Computed values

According to r2SCAN meta-GGA, Sc4Rh7Sb6 [Im-3m] has a convex hull distance ΔE_hull of 26 meV/atom, an atomisation energy per atom of 4.95 eV/atom, a N(E_F) of 0.51 per eV per atom, a band-structure Sommerfeld coefficient γ_band of 20.2 mJ/(mol K²), a density of 8.68 g/cm^3 and an E_form (SOC) of -0.857 eV/atom.
According to r2SCAN meta-GGA, orthorhombic MgCuAl [Fmmm] has a convex hull distance ΔE_hull of 68 meV/atom, an atomisation energy per atom of 3.21 eV/atom, a N(E_F) of 0.25 per eV per atom, a band-structure Sommerfeld coefficient γ_band of 1.77 mJ/(mol K²) and a density of 4.05 g/cm^3.
According to PBEsol+DMFT, cubic SrNbS₃ [Pm3̄m] has an electronic specific-heat coefficient γ of 3.965 mJ/(mol K²).
At the r2SCAN meta-GGA level, tetragonal Ba₂Pd₄GaSb₃ [P4̄m2] shows a convex hull distance ΔE_hull of 36 meV/atom, an atomisation energy per atom of 3.94 eV/atom, a N(E_F) of 0.56 per eV per atom, a band-structure Sommerfeld coefficient γ_band of 13.2 mJ/(mol K²), a density of 7.95 g/cm^3 and an E_form (SOC) of -0.836 eV/atom.
At the r2SCAN meta-GGA level, wurtzite GaSb [P63mc] shows an entropy (298.15 K) of 75.74 J/(mol K). As measured, GaSb (F-43m) has a standard entropy of 76.1 J/(mol K) (298 K).
According to r2SCAN meta-GGA, tetragonal Co₂ZnIn₅ [P4₂/m] has a convex hull distance ΔE_hull of 0.0 meV/atom, an atomisation energy per atom of 2.91 eV/atom, a N(E_F) of 0.09 per eV per atom, a band-structure Sommerfeld coefficient γ_band of 1.76 mJ/(mol K²) and a density of 8.02 g/cm^3.
According to PBEsol+DMFT, a (111) slab of cubic cobalt (Co) [Fm3̄m] (thickness t = 6.0 Å) has an electronic specific-heat coefficient γ of 15.93 mJ/(mol K²).
According to r2SCAN+rVV10, Zr₀.₃₆La₀.₂₆Si₀.₂₆Hf₀.₁₂Ox glass (remark: a learned potential made the glass) has a phonon entropy S_ph (T = 300 K) of 2.35 k_B per atom and a ZPVE of 73.3 meV/atom.
According to r2SCAN meta-GGA, V4Ga2C [Fd-3m] has a convex hull distance ΔE_hull of 93 meV/atom, an atomisation energy per atom of 4.93 eV/atom, a N(E_F) of 0.36 per eV per atom, a band-structure Sommerfeld coefficient γ_band of 5.88 mJ/(mol K²) and a density of 6.82 g/cm^3.
At the r2SCAN meta-GGA level, Ba2Rh3PtSn4 [P-4m2] shows a convex hull distance ΔE_hull of 48 meV/atom, an atomisation energy per atom of 4.58 eV/atom, a N(E_F) of 0.70 per eV per atom, a band-structure Sommerfeld coefficient γ_band of 16.5 mJ/(mol K²), a density of 8.80 g/cm^3 and an E_form (SOC) of -0.662 eV/atom.
According to r2SCAN meta-GGA, tetragonal Ir₅ZnGa₄ [P4/mmm] has a convex hull distance ΔE_hull of 13 meV/atom, an atomisation energy per atom of 5.28 eV/atom, a N(E_F) of 0.15 per eV per atom, a band-structure Sommerfeld coefficient γ_band of 3.5 mJ/(mol K²), a density of 15.76 g/cm^3 and an E_form (SOC) of -0.409 eV/atom.
According to r2SCAN+rVV10, orthorhombic CH₅FO₄PSc [P2₁2₁2₁] has a vibrational entropy S_vib at T = 50 K of 13 J/(mol K), a vibrational entropy S_vib at T = 100 K of 47 J/(mol K), a vibrational entropy S_vib at T = 200 K of 118 J/(mol K), a vibrational entropy S_vib at T = 298 K of 178 J/(mol K), a vibrational entropy S_vib at T = 600 K of 321 J/(mol K) and a vibrational entropy S_vib at T = 1000 K of 451 J/(mol K).
According to r2SCAN meta-GGA, Chevrel-phase Mo₃Te₄ has a convex hull distance ΔE_hull of 0.0 meV/atom, an atomisation energy per atom of 4.01 eV/atom, a N(E_F) of 0.31 per eV per atom, a band-structure Sommerfeld coefficient γ_band of 5.18 mJ/(mol K²), a density of 7.17 g/cm^3 and an E_form (SOC) of -0.302 eV/atom.
According to PBEsol+DMFT, hexagonal Fe₃GaSi₂ [P6/mmm] has an electronic specific-heat coefficient γ of 99.66 mJ/(mol K²).
At the PBEsol+DMFT level, monoclinic HfZr₂Pd₄As₄ [Pm] shows an electronic specific-heat coefficient γ of 2.36 mJ/(mol K²).
According to r2SCAN+rVV10, monoclinic YTe₂ [C2/m] has a convex hull distance ΔE_hull of 47 meV/atom, an atomisation energy per atom of 4.49 eV/atom, a N(E_F) of 0.10 per eV per atom, a band-structure Sommerfeld coefficient γ_band of 0.75 mJ/(mol K²), a density of 6.38 g/cm^3 and an E_form (SOC) of -1.364 eV/atom.